First-principles data

amorphous Ga2O3, interstitial O, mean over sites by r2SCAN (remark: the same calculation in HSE06 failed its lab check; a learned potential made the glass) → transition level above valence band (+1/0) 0.66 eV, transition level above valence band (0/-1) 1.49 eV, transition level above valence band (-1/-2) 1.14 eV, transition level above valence band (0/-2) 1.31 eV, transition level above valence band (+1/-2) 1.10 eV
Rb2WO4 [C2/m], Cl on O's site, site 8j at 0.14 0.27 0.08 by r2SCAN with HSE06 band edges (remark: further charges may be stable) → transition level above valence band (+1/0) 4.14 eV, transition level below conduction band (+1/0) 2.03 eV, transition level above valence band (0/-1) 5.10 eV, transition level below conduction band (0/-1) 1.07 eV
ordered GaSb0.125As0.875 [F-43m], Sb_Ga defect, Wyck. 16e, frac. coords [0.62, 0.62, 0.62] by HSE06 (remark: further charges may be stable) → transition level above valence band (+2/+1) 0.51 eV, transition level below conduction band (+2/+1) 0.40 eV, transition level above valence band (+1/0) 0.87 eV, transition level below conduction band (+1/0) 0.04 eV
MgAs2 [I4_122], Sn_As defect by r2SCAN with HSE06 band edges → transition level above valence band (+3/+1) 0.17 eV, transition level below conduction band (+3/+1) 1.32 eV, transition level above valence band (+1/0) 0.42 eV, transition level below conduction band (+1/0) 1.06 eV, transition level above valence band (0/-1) 0.75 eV, transition level below conduction band (0/-1) 0.73 eV
GaAlF6 [R-3], interstitial H by r2SCAN with HSE06 band edges → transition level above valence band (+1/-1) 6.82 eV, transition level below conduction band (+1/-1) 2.10 eV
CuGa2AsSe2 [I-4m2], Ga on Cu's site by HSE06 → transition level above valence band (+2/+1) 0.85 eV, transition level below conduction band (+2/+1) 0.03 eV, transition level above valence band (+1/0) 0.89 eV, transition level below conduction band (+1/0) 0.00 eV
Cu2Ga2TeS3 [C2], S vacancy, site 4c at 0.25 0.28 0.75 by HSE06 (remark: further charges may be stable) → transition level above valence band (0/-2) 1.40 eV, transition level below conduction band (0/-2) 0.37 eV
BaGeSiS4 [P2_1/m], K_Ba defect by HSE06 (remark: further charges may be stable) → transition level above valence band (0/-1) 0.58 eV, transition level below conduction band (0/-1) 2.81 eV
YGaS3 [Ama2], Zr_Y defect by r2SCAN+rVV10 with HSE06 band edges (remark: further charges may be stable) → transition level above valence band (+1/0) 2.02 eV, transition level below conduction band (+1/0) 0.82 eV
NaYRuH6 [F-43m], Y vacancy by r2SCAN with HSE06 band edges (remark: further charges may be stable) → transition level above valence band (+3/+2) 0.37 eV, transition level below conduction band (+3/+2) 3.58 eV, transition level above valence band (+2/+1) 1.02 eV, transition level below conduction band (+2/+1) 2.93 eV, transition level above valence band (+1/0) 1.43 eV, transition level below conduction band (+1/0) 2.51 eV
CaGa2S4 [Fddd], Gd_Ca defect, 8a site at (0.12, 0.12, 0.12) by HSE06 (remark: 4f levels left out) → transition level above valence band (+1/0) 3.41 eV, transition level below conduction band (+1/0) 0.54 eV, transition level above valence band (0/-1) 3.56 eV, transition level below conduction band (0/-1) 0.39 eV, transition level above valence band (-1/-3) 3.85 eV, transition level below conduction band (-1/-3) 0.10 eV
hexagonal La2O3 [P-3m1], Mg_La defect by DD-RSH-CAM (remark: further charges may be stable) → transition level above valence band (+2/+1) 1.59 eV, transition level below conduction band (+2/+1) 4.71 eV, transition level above valence band (+1/-1) 2.14 eV, transition level below conduction band (+1/-1) 4.16 eV
non-crystalline O-Si-N (36.4 at.% Si and 18.2 at.% N, balance O), electrons trapped by the film itself, arithmetic mean over sites by HSE06 (remark: this method failed its lab check in oxides; a learned potential made the glass; HSE06 spreads holes too much in silica) → transition level above valence band (0/-1) 4.62 eV, transition level below conduction band (0/-1) 0.84 eV, transition level above valence band (-1/-2) 4.15 eV, transition level below conduction band (-1/-2) 1.30 eV, transition level above valence band (0/-2) 4.39 eV, transition level below conduction band (0/-2) 1.07 eV
La4Zr3O12 [P1], Zr_i defect by r2SCAN with HSE06 band edges → transition level above valence band (+4/+3) 3.63 eV, transition level below conduction band (+4/+3) 1.84 eV, transition level above valence band (+3/+2) 3.92 eV, transition level below conduction band (+3/+2) 1.55 eV, transition level above valence band (+2/+1) 3.97 eV, transition level below conduction band (+2/+1) 1.50 eV
2H-WSe2, N_Se–Vac_W by r2SCAN (remark: N_Se–v_W(0) is lower with its parts further apart; at or just beyond a band edge in HSE06) → transition level above valence band (+1/0) -0.21 eV
ZrO2 [Pca21], interstitial F by HSE06 (remark: further charges may be stable) → transition level above valence band (+2/+1) 0.84 eV, transition level below conduction band (+2/+1) 4.66 eV, transition level above valence band (+1/-1) 1.73 eV, transition level below conduction band (+1/-1) 3.78 eV
rutile TiO2 [P4_2/mnm], N_i defect by HSE06 → transition level above valence band (-1/-3) 2.78 eV, transition level below conduction band (-1/-3) 0.62 eV
Sr5Ti2N6 [C2/c], Co_Ti defect by HSE06 → transition level above valence band (+2/+1) 0.12 eV, transition level below conduction band (+2/+1) 2.47 eV, transition level above valence band (+1/0) 0.55 eV, transition level below conduction band (+1/0) 2.04 eV, transition level above valence band (0/-1) 1.12 eV, transition level below conduction band (0/-1) 1.47 eV
FeSi-type RuSi [P2_13], In_Si defect by HSE06 → transition level above valence band (0/-1) 0.01 eV, transition level below conduction band (0/-1) 0.75 eV
beta-Si3N4 [P63/m], Ti on Si's site by PBE0 → transition level above valence band (0/-1) 3.98 eV, transition level above valence band (-1/-2) 5.79 eV
monoclinic HfO2 [P21/c], interstitial Si by r2SCAN with HSE06 band edges (remark: further charges may be stable) → transition level above valence band (+4/+2) 3.18 eV, transition level below conduction band (+4/+2) 2.51 eV, transition level above valence band (+2/0) 4.55 eV, transition level below conduction band (+2/0) 1.14 eV
orthorhombic Ru2Ge3, H_i defect by HSE06 → transition level above valence band (+1/0) 0.87 eV, transition level below conduction band (+1/0) 0.00 eV
Ba2GeSb4S10 [P42/mbc], Te on Sb's site, site 8h at 0.13 0.41 0 by DD-RSH-CAM → transition level above valence band (+1/-1) 1.21 eV, transition level below conduction band (+1/-1) 0.92 eV
LiTaO3 [Pnma], Ta_Li defect by HSE06 → transition level above valence band (+4/+3) 3.12 eV, transition level below conduction band (+4/+3) 1.12 eV, transition level above valence band (+3/+2) 3.71 eV, transition level below conduction band (+3/+2) 0.53 eV
hexagonal BN, P_i defect by r2SCAN+rVV10 with HSE06 band edges → transition level above valence band (+2/+1) 0.27 eV, transition level below conduction band (+2/+1) 5.25 eV, transition level above valence band (+1/0) 1.89 eV, transition level below conduction band (+1/0) 3.62 eV, transition level above valence band (0/-1) 2.87 eV, transition level below conduction band (0/-1) 2.65 eV
alpha-Al2O3 [R-3c], C_Al–O_i by PBE0 → transition level above valence band (+2/+1) 1.95 eV, transition level above valence band (+1/-1) 3.37 eV, transition level above valence band (-1/-3) 5.83 eV
GaN, Zn_Ga defect by HSE06 → transition level above valence band (0/-1) 0.34 eV, transition level below conduction band (0/-1) 2.86 eV [measured: GaN (P63mc): defect level above the valence band = 0.4 eV (for Zn, acceptor, -/0, Ga site, photoluminescence); GaN (wurtzite, P63mc): defect level above the valence band = 340 meV, or 0.34 eV (for Zn, acceptor, Ga site, approximate)]
Zr2ON2 [P1], Vac_N defect, 1a site at (0.49, 0.8, 0.52) by HSE06 (remark: further charges may be stable) → transition level above valence band (+3/+2) 1.56 eV, transition level below conduction band (+3/+2) 1.09 eV, transition level above valence band (+2/+1) 2.01 eV, transition level below conduction band (+2/+1) 0.64 eV
CaIn2P2 [P6_3/mmc], O_P defect by HSE06 → transition level above valence band (-1/-2) 0.83 eV, transition level below conduction band (-1/-2) 0.29 eV, transition level above valence band (-2/-3) 0.91 eV, transition level below conduction band (-2/-3) 0.21 eV
wolframite-type MgWO4 [P2/c], Li on Mg's site by HSE06 (remark: further charges may be stable) → transition level above valence band (+1/0) 0.26 eV, transition level below conduction band (+1/0) 4.59 eV, transition level above valence band (0/-1) 0.78 eV, transition level below conduction band (0/-1) 4.07 eV
KCu4AsS4 [P2_1], N_S defect, 2a site at (0.04, 0.44, 0.6) by r2SCAN with HSE06 band edges → transition level above valence band (0/-1) 0.15 eV, transition level below conduction band (0/-1) 2.10 eV
FeAsS [P2_1/c], P_S defect by r2SCAN with HSE06 band edges → transition level above valence band (0/-1) 0.55 eV, transition level below conduction band (0/-1) 0.73 eV